First-principles data

Within DFT-r2SCAN, ZrAg (P4/nmm) (in the TiAg lattice) (remark: doubtful) is found to have a resistivity from phonons at 300 K (along c) of 19.32 μΩ cm and an electron-phonon coupling constant λ of 0.306.
ZrTiN2 (P4/mmm) (1 + 1 superlattice) was studied in DFT-PBEsol, where its resistivity from phonons at 300 K (along c) equals 17.69 μΩ cm and its electrons' mean free path at 300 K equals 3.425 nm.